DFT results

Task: estimate the DFT (r2SCAN) result for lead titanate (PbTiO₃) in P2/c.
Answer: mean Bader effective charge QB of Pb 1.40 e, mean Bader effective charge QB of Ti 2.25 e and mean Bader effective charge QB of O -1.22 e

Task: estimate the DFT (r2SCAN) result for thorium osmium hydride (ThOsH₆) in R-3m.
Answer: mean Bader effective charge QB of Th 2.39 e, mean Bader effective charge QB of Os 0.07 e and mean Bader effective charge QB of H -0.41 e